First-principles data

Crystal & Symmetry & Method & Net magnetic moment [μB per formula unit] \\
\hline
CdGa$_2$Al$_2$SiSb$_6$ & I$\bar{4}$2d, No. 122 & r²SCAN+rVV10 & 0.00 \\